Computed values

DFT (r2SCAN) predicts that Sc6Ge2Se3S (C2/m) has a hull distance of 12 meV per atom, an atomization energy per atom of 5.17 eV atom⁻¹, a total density of states (TDOS) at EF of 0.32 per eV per atom, an unenhanced Sommerfeld coefficient γ of 9.0 mJ/(mol K²) and a density of 4.67 g/cc.

DFT (PBEsol) gives tetragonal PtO a lowest ω_opt(Γ) (< 0 if imaginary) of 136.2 cm^-1, an average linear thermal expansion coefficient at 300 K of 4.785 ×10⁻⁶ K⁻¹, a CTE perpendicular to c at 300 K of 3.280 ×10⁻⁶ K⁻¹, a c-axis coefficient of thermal expansion (CTE) at 300 K of 7.795 ×10⁻⁶ K⁻¹, a Grüneisen parameter at 300 K of 1.200 and a CP(T = 300 K) of 38.02 J/(mol K).

DFT (r2SCAN) predicts that Na3BiMg2O6 (C2/m) has a Cv(50 K) of 23 J/(mol K), a Cv(100 K) of 89 J/(mol K), a Cv(200 K) of 193 J/(mol K), a Cv(298 K) of 241 J/(mol K), a Cv(600 K) of 282 J/(mol K) and a Cv(1000 K) of 293 J/(mol K).

DFT (r2SCAN) gives La2PtGe2 (C2/m) a hull distance of 6 meV per atom, an atomization energy per atom of 5.36 eV atom⁻¹, a total density of states (TDOS) at EF of 0.38 per eV per atom, an unenhanced Sommerfeld coefficient γ of 4.45 mJ/(mol K²), a density of 8.32 g/cc and a formation energy with SOC of -1.096 eV atom⁻¹.

DFT (r2SCAN) gives Y3CoAg (P-1) a hull distance of 64 meV per atom, an atomization energy per atom of 4.11 eV atom⁻¹, a total density of states (TDOS) at EF of 0.80 per eV per atom, an unenhanced Sommerfeld coefficient γ of 9.45 mJ/(mol K²) and a density of 5.79 g/cc.

DFT (r2SCAN) predicts that AgZnCo4Se8 (F-43m) has a hull distance of 17 meV per atom, an atomization energy per atom of 3.48 eV atom⁻¹, a total density of states (TDOS) at EF of 0.39 per eV per atom, an unenhanced Sommerfeld coefficient γ of 13.0 mJ/(mol K²) and a density of 6.57 g/cc.

DFT (r2SCAN) gives Fe5Ni6Cu (Cmmm) a hull distance of 30 meV per atom, an atomization energy per atom of 4.67 eV atom⁻¹, a total density of states (TDOS) at EF of 0.57 per eV per atom, an unenhanced Sommerfeld coefficient γ of 16.1 mJ/(mol K²) and a density of 8.60 g/cc.

DFT (r2SCAN) gives SrRhAl4 (Pmma) a hull distance of 3 meV per atom, an atomization energy per atom of 4.21 eV atom⁻¹, a total density of states (TDOS) at EF of 0.27 per eV per atom, an unenhanced Sommerfeld coefficient γ of 3.90 mJ/(mol K²) and a density of 4.18 g/cc.

PET-OMAD-S (machine-learned potential) predicts that CuGaS2 (Cc) has a lowest ω_opt(Γ) (< 0 if imaginary) of 79.04 cm^-1, an average linear thermal expansion coefficient at 300 K of 7.994 ×10⁻⁶ K⁻¹, a Grüneisen parameter at 300 K of 0.981, a CP(T = 300 K) of 90.40 J/(mol K) and a third-law entropy at 298.15 K of 119.16 J/(mol K). In experiments on CuGaS2 (I-42d), the linear thermal expansion coefficient is 7.7 10⁻⁶/K and the heat capacity is 89.2 J/(mol K) (single crystal).

PBEsol+DMFT gives SrRuAl2 (Cmcm) an electronic specific heat coefficient of 7.716 mJ/(mol K²).

r2SCAN+rVV10 gives amorphous Si95Ca5 oxide (remark: a learned potential made the glass) a vibrational entropy at 300 K of 1.73 k_B per atom and an energy of zero-point motion of 103 meV per atom.

PBEsol+DMFT gives Ni2B (I4/mcm) an electronic specific heat coefficient of 5.535 mJ/(mol K²).

DFT (r2SCAN) predicts that ScZr4N (C2/c) has a hull distance of 64 meV per atom, an atomization energy per atom of 5.93 eV atom⁻¹, a total density of states (TDOS) at EF of 0.96 per eV per atom, an unenhanced Sommerfeld coefficient γ of 13.56 mJ/(mol K²) and a density of 5.77 g/cc.

DFT (r2SCAN) gives AgAsSeO6 (P312) a Cv(50 K) of 29.7 J/(mol K), a Cv(100 K) of 61.2 J/(mol K), a Cv(200 K) of 119.7 J/(mol K), a Cv(298 K) of 159.3 J/(mol K), a Cv(600 K) of 203.4 J/(mol K) and a Cv(1000 K) of 216.9 J/(mol K).

PBEsol+DMFT gives Ta7Fe (I4/mmm) an electronic specific heat coefficient of 18.384 mJ/(mol K²).

DFT (r2SCAN) gives Hf5Sb9 (P4/n) a hull distance of 0.0 meV per atom, an atomization energy per atom of 4.41 eV atom⁻¹, a total density of states (TDOS) at EF of 0.36 per eV per atom, an unenhanced Sommerfeld coefficient γ of 11.8 mJ/(mol K²), a density of 9.76 g/cc and a formation energy with SOC of -0.500 eV atom⁻¹.

PBEsol+DMFT gives TiAgZn2 (Fm-3m) an electronic specific heat coefficient of 8.284 mJ/(mol K²).

r2SCAN+rVV10 gives AgInGa4Te8 (C2) a Cv(50 K) of 164 J/(mol K), a Cv(100 K) of 266 J/(mol K), a Cv(200 K) of 323 J/(mol K), a Cv(298 K) of 337 J/(mol K), a Cv(600 K) of 346 J/(mol K) and a Cv(1000 K) of 349 J/(mol K).

DFT (r2SCAN) gives Sc5Co4In (P4/mmm) a hull distance of 4 meV per atom, an atomization energy per atom of 4.51 eV atom⁻¹, a total density of states (TDOS) at EF of 0.34 per eV per atom, an unenhanced Sommerfeld coefficient γ of 7.9 mJ/(mol K²) and a density of 5.62 g/cc.

PET-OMAD-S (machine-learned potential) predicts that SnHgS2 (R3m) has a lowest ω_opt(Γ) (< 0 if imaginary) of 22.35 cm^-1, an average linear thermal expansion coefficient at 300 K of 7.759 ×10⁻⁶ K⁻¹, a CTE perpendicular to c at 300 K of 11.28 ×10⁻⁶ K⁻¹, a c-axis coefficient of thermal expansion (CTE) at 300 K of 0.712 ×10⁻⁶ K⁻¹, a Grüneisen parameter at 300 K of 0.590 and a CP(T = 300 K) of 95.84 J/(mol K).

DFT (r2SCAN) predicts that SrAlON (Pca21) has a vib. entropy (50 K) of 6.8 J/(mol K), a vib. entropy (100 K) of 22.0 J/(mol K), a vib. entropy (200 K) of 53.6 J/(mol K), a vib. entropy (298 K) of 80.0 J/(mol K), a vib. entropy (600 K) of 138.8 J/(mol K) and a vib. entropy (1000 K) of 186.8 J/(mol K).

r2SCAN+rVV10 gives a-Si34.9O56N9.1 (remark: a learned potential made the glass; the cells have voids) a vibrational entropy at 300 K of 1.56 k_B per atom and an energy of zero-point motion of 106 meV per atom.

PBEsol+DMFT gives Pd5Al3 (Cmmm) an electronic specific heat coefficient of 6.152 mJ/(mol K²).

PBEsol+DMFT predicts that TaCo6Ti5 (Cmmm) (pressurized to 5 GPa) has an electronic specific heat coefficient of 58.91 mJ/(mol K²).